DFT results

- NiBiO4 (I4_1md, tetragonal): r2SCAN+U shortest Ni–O bond length 1.90 Å, shortest Bi–O bond length 2.08 Å
- Sn2CuPtLa (P4/nmm, tetragonal): r2SCAN meta-GGA shortest Cu–Sn bond length 2.63 Å, shortest Pt–Sn bond length 2.64 Å, shortest La–Sn bond length 3.44 Å
- PtIr7Rh2 (P-1, triclinic): r2SCAN meta-GGA Ir–Ir nearest-neighbor distance 2.69 Å, shortest Rh–Ir bond length 2.69 Å, shortest Ir–Pt bond length 2.72 Å
- Fe3Ni6Rh (P21/m): r2SCAN meta-GGA shortest Fe–Ni bond length 2.43 Å, Ni–Ni nearest-neighbor distance 2.47 Å, shortest Ni–Rh bond length 2.52 Å
- Cr2NdCsO8 (P2/c, monoclinic): r2SCAN meta-GGA shortest Cr–O bond length 1.60 Å, shortest Nd–O bond length 2.38 Å, shortest Cs–O bond length 3.16 Å
- PtTi (Pnma, orthorhombic): r2SCAN meta-GGA shortest Ti–Pt bond length 2.59 Å
- ZnAu3Ag4 (C2/m, monoclinic): r2SCAN meta-GGA shortest Ag–Zn bond length 2.79 Å, Ag–Ag nearest-neighbor distance 2.85 Å, Au–Au nearest-neighbor distance 2.85 Å, shortest Au–Zn bond length 2.86 Å
- MnBa2Se3 (Pnma, orthorhombic): r2SCAN+rVV10 shortest Mn–Se bond length 2.51 Å, shortest Ba–Se bond length 3.21 Å
- PtAsP (P2_13, cubic): r2SCAN meta-GGA shortest As–P bond length 2.30 Å, shortest Pt–P bond length 2.41 Å
- Rh6CaSi4 (P-6m2, hexagonal): r2SCAN meta-GGA shortest Rh–Si bond length 2.42 Å, shortest Ca–Rh bond length 3.05 Å
- C13H13NO2S (P2_1, monoclinic): r2SCAN+rVV10 shortest H–O bond length 1.01 Å, shortest C–H bond length 1.08 Å, shortest C–N bond length 1.28 Å, shortest C–O bond length 1.34 Å, C–C nearest-neighbor distance 1.37 Å, shortest C–S bond length 1.71 Å
- In3PtLa (I4mm, tetragonal): r2SCAN meta-GGA shortest Pt–In bond length 2.60 Å, shortest La–In bond length 3.46 Å
- V3InO8 (P1, triclinic): r2SCAN+U shortest V–O bond length 1.65 Å, shortest In–O bond length 2.05 Å
- BaCoCm2O5 (Immm, orthorhombic): r2SCAN+U shortest Co–O bond length 1.90 Å, dNN(Cm–O) 2.33 Å, shortest Ba–O bond length 2.95 Å
- CaAl2Ge2O8 (P-3): r2SCAN meta-GGA shortest Al–O bond length 1.70 Å, shortest Ge–O bond length 1.70 Å, shortest Ca–O bond length 2.41 Å
- Sr2PrCu2GaO7 (Ima2): r2SCAN meta-GGA shortest Ga–O bond length 1.83 Å, shortest Cu–O bond length 1.94 Å, shortest Sr–O bond length 2.47 Å, shortest Pr–O bond length 2.48 Å
- Ga2Pt5Ba (Immm, orthorhombic): r2SCAN meta-GGA shortest Pt–Ga bond length 2.44 Å, shortest Ba–Ga bond length 3.31 Å
- Ba3CO3Cl4 (Pnma, orthorhombic): r2SCAN meta-GGA shortest C–O bond length 1.28 Å, shortest Ba–O bond length 2.72 Å, shortest Ba–Cl bond length 3.10 Å
- AuCu2 (I4/mmm, tetragonal): r2SCAN meta-GGA Cu–Cu nearest-neighbor distance 2.50 Å, shortest Cu–Au bond length 2.66 Å
- GaNi2As (P2_1/c, monoclinic): r2SCAN meta-GGA shortest Ni–As bond length 2.30 Å, shortest Ni–Ga bond length 2.36 Å
- Cu2CaBa2 (P4/mbm, tetragonal): r2SCAN meta-GGA Cu–Cu nearest-neighbor distance 2.51 Å, shortest Ba–Cu bond length 3.38 Å, shortest Ca–Cu bond length 3.46 Å
- AgCuSrSb2 (I-4m2, tetragonal): r2SCAN+rVV10 shortest Ag–Sb bond length 2.72 Å, shortest Cu–Sb bond length 2.72 Å, shortest Sr–Sb bond length 3.54 Å
- Ir3RuMn (C2/m, monoclinic): r2SCAN meta-GGA Ir–Ir nearest-neighbor distance 2.64 Å, shortest Mn–Ir bond length 2.67 Å, shortest Ru–Ir bond length 2.67 Å, Ru–Ru nearest-neighbor distance 2.67 Å
- ErNiB4 (I4/mmm): r2SCAN meta-GGA B–B nearest-neighbor distance 1.67 Å, shortest Ni–B bond length 2.06 Å, shortest Er–B bond length 2.74 Å
- Co2FeV3P6O24 (P1, triclinic): r2SCAN+U shortest P–O bond length 1.50 Å, shortest V–O bond length 1.85 Å, shortest Fe–O bond length 1.92 Å, shortest Co–O bond length 2.12 Å
- C13H10BrNO2 (P-1, triclinic): r2SCAN+rVV10 shortest C–Br bond length 1.90 Å
- K3LaBi2S6 (C2/m): r2SCAN+rVV10 shortest Bi–S bond length 2.85 Å, shortest La–S bond length 2.90 Å, shortest K–S bond length 3.15 Å
- VWO4 (I41md): r2SCAN+U shortest W–O bond length 1.91 Å, shortest V–O bond length 1.98 Å
- C2H3CdCl2N3S (P2_1/c, monoclinic): r2SCAN+rVV10 shortest N–H bond length 1.01 Å, shortest C–H bond length 1.08 Å, shortest C–N bond length 1.29 Å, shortest C–S bond length 1.72 Å, shortest Cd–N bond length 2.33 Å, shortest H–Cl bond length 2.36 Å
- Ru2NaKO8 (C2/m, monoclinic): r2SCAN meta-GGA shortest Ru–O bond length 1.72 Å, shortest Na–O bond length 2.41 Å, shortest K–O bond length 2.68 Å
- NpS4Cl4 (C2/m, monoclinic): r2SCAN+rVV10 S–S nearest-neighbor distance 1.88 Å, shortest Np–Cl bond length 2.49 Å
- ThCu2Cs2Se4 (C2/m, monoclinic): r2SCAN+rVV10 shortest Cu–Se bond length 2.46 Å, shortest Th–Se bond length 2.89 Å, shortest Cs–Se bond length 3.52 Å